| formula | space group | system | method | remark | result | experiment |
|---|---|---|---|---|---|---|
| orthorhombic Zn2CdMg2Se5 | #44 | - | r2SCAN+rVV10 | - | crystal density 4.57 g/cm3; energy relative to competing phases 23 meV atom⁻¹; E_coh per atom 3.23 eV atom⁻¹ | - |
| monoclinic ZnNaRbP2O7 | #14 | - | r²SCAN | - | crystal density 3.30 g/cm3; energy relative to competing phases -17 meV atom⁻¹; E_coh per atom 4.87 eV atom⁻¹ | - |
| hexagonal Pt4CoLa | #191 | - | GGA-PBEsol | - | crystal density 15.60 g/cm3; density of states at the Fermi level 0.85 per eV per atom | - |
| tetragonal Ga3K2 | #139 | - | r²SCAN | - | crystal density 3.49 g/cm3; energy relative to competing phases -22 meV atom⁻¹; E_coh per atom 2.27 eV atom⁻¹ | - |
| Ca4SiN4 | P-43m | - | GGA-PBEsol | - | crystal density 3.23 g/cm3; energy relative to competing phases 355 meV atom⁻¹ | - |
| orthorhombic AlGaS3 | #62 | - | r2SCAN+rVV10 | - | crystal density 3.12 g/cm3; energy relative to competing phases -3 meV atom⁻¹; E_coh per atom 4.24 eV atom⁻¹ | - |
| amorphous Si93La7 oxynitride with 80% N | - | - | r2SCAN+rVV10 | a learned potential made the glass | mass per unit volume 3.325 g/cm3; elastic modulus 209.530 GPa; average cation coordination 4.231; mean bond length 1.831 angstrom; energy of formation ΔE_f -1.477 eV atom⁻¹ | - |
| monoclinic ScK3Te3 | #12 | - | r2SCAN+rVV10 | - | crystal density 3.16 g/cm3; energy relative to competing phases 38 meV atom⁻¹; E_coh per atom 3.40 eV atom⁻¹ | - |
| orthorhombic CuLu2LiSe4 | #26 | - | r²SCAN | - | crystal density 6.67 g/cm3; E_coh per atom 4.63 eV atom⁻¹ | - |
| monoclinic Pt7Rh9Ta4 | #6 | - | r²SCAN | - | crystal density 16.77 g/cm3; energy relative to competing phases 122 meV atom⁻¹; E_coh per atom 6.51 eV atom⁻¹; density of states at the Fermi level 1.03 per eV per atom | - |
| rhombohedral Lu4B6O15 | #146 | - | r²SCAN | - | crystal density 4.78 g/cm3; energy relative to competing phases 133 meV atom⁻¹; E_coh per atom 6.94 eV atom⁻¹ | - |
| orthorhombic ZrZnBi2O6 | #32 | - | r2SCAN+rVV10 | - | crystal density 8.24 g/cm3; energy relative to competing phases 55 meV atom⁻¹; E_coh per atom 5.08 eV atom⁻¹ | - |
| cubic GaIn3O6 | #206 | ISPIN = 1 | r²SCAN | - | crystal density 6.91 g/cm3; E_coh per atom 4.58 eV atom⁻¹ | - |
| monoclinic Mo2Mg4O9 | #15 | - | r2SCAN+rVV10 | - | crystal density 4.56 g/cm3; energy relative to competing phases 77 meV atom⁻¹; E_coh per atom 5.59 eV atom⁻¹ | - |
| amorphous gallium-antimony-tellurium-selenium (24 at.% Ga, 18 at.% Sb, 25 at.% Te and 33 at.% Se) | - | - | r2SCAN+rVV10 | a learned potential made the glass | volumetric mass density 5.20 g/cm3 | - |
| amorphous Fe71W15B14 | - | - | r²SCAN | a learned potential made the glass | volumetric mass density 9.82 g/cm3 | - |
| CaIrO3-type MgGeO3 | - | - | HSE | - | crystal density 5.315 g/cm3; average nearest-neighbour interatomic distance 1.925 angstrom; unit cell dimension a 2.805 angstrom; unit cell dimension b 9.334 angstrom; unit cell dimension c 6.919 angstrom; avg. distance from Ge to its 6 NNs 1.900 angstrom | MgGeO3 (ilmenite, R-3): density = 4.97 g/cm³ |
| HCdOF | Pnma | - | HSE | - | crystal density 5.016 g/cm3; average nearest-neighbour interatomic distance 1.511 angstrom; unit cell dimension a 11.22 angstrom; unit cell dimension b 3.508 angstrom; unit cell dimension c 4.993 angstrom; ⟨d_NN⟩ (Cd site, 6-fold coordination) 2.291 angstrom | - |
| trigonal Ga7Ag4Cu | #164 | - | r²SCAN | elastically unstable | crystal density 8.23 g/cm3 | - |
| tetragonal Bi2Ni2YCe | #115 | - | GGA-PBEsol | - | crystal density 9.463 g/cm3; average nearest-neighbour interatomic distance 2.787 angstrom; unit cell dimension a 4.561 angstrom; unit cell dimension c 6.447 angstrom; ⟨d_NN⟩ (Y site, 4-fold coordination) 2.811 angstrom | - |
| orthorhombic TiPtO4 | #65 | - | r2SCAN+U | - | crystal density 7.95 g/cm3; energy relative to competing phases 12 meV atom⁻¹ | - |
| tetragonal Ag2BaSiS4 | #121 | - | r2SCAN+rVV10 | - | crystal density 4.67 g/cm3; energy relative to competing phases -27 meV atom⁻¹; E_coh per atom 4.27 eV atom⁻¹ | - |
| YSc2Al | Immm | - | r²SCAN | - | crystal density 3.51 g/cm3; energy relative to competing phases 47 meV atom⁻¹; E_coh per atom 4.18 eV atom⁻¹; density of states at the Fermi level 1.03 per eV per atom | - |
| L10 AuFe | - | - | r²SCAN | - | crystal density 13.93 g/cm3; energy relative to competing phases 111 meV atom⁻¹; E_coh per atom 3.93 eV atom⁻¹; density of states at the Fermi level 0.53 per eV per atom | - |
| iron-silicon-boron metallic glass (77 at.% Fe, 7 at.% Si and 16 at.% B) | - | - | r²SCAN | a learned potential made the glass | mass per unit volume 7.145 g/cm3; mean coordination number (MCN) 12.195; mean bond length 2.493 angstrom; energy of formation ΔE_f -0.002 eV atom⁻¹ | - |
| tetragonal Co2EuP2 | #139 | - | r²SCAN | - | crystal density 7.15 g/cm3 | - |
| amorphous Ge40Se52Te8 | - | - | r2SCAN+rVV10 | a learned potential made the glass | volumetric mass density 4.64 g/cm3 | - |
| a-GeAs2Se2 | - | - | r2SCAN+rVV10 | a learned potential made the glass | volumetric mass density 4.51 g/cm3 | - |
| amorphous Zn47Si21Sn17W15 oxide | - | - | r2SCAN+rVV10 | a learned potential made the glass | mass per unit volume 5.459 g/cm3; elastic modulus 84.063 GPa; average cation coordination 4.673; mean bond length 1.920 angstrom; energy of formation ΔE_f -2.095 eV atom⁻¹ | - |
| orthorhombic PtCoRuV | #47 | - | r²SCAN | - | crystal density 13.09 g/cm3; average nearest-neighbour interatomic distance 2.582 angstrom; unit cell dimension a 3.613 angstrom; unit cell dimension b 3.689 angstrom; unit cell dimension c 3.865 angstrom; avg. distance from Co to its 12 NNs 2.633 angstrom | - |
| cubic InAgCuCe | #216 | - | r²SCAN | - | crystal density 8.40 g/cm3; energy relative to competing phases 63 meV atom⁻¹; E_coh per atom 3.58 eV atom⁻¹; density of states at the Fermi level 0.56 per eV per atom | - |
| Ti3BeB5 | Amm2 | - | r²SCAN | - | crystal density 4.30 g/cm3; E_coh per atom 6.37 eV atom⁻¹; density of states at the Fermi level 0.215 per eV per atom | - |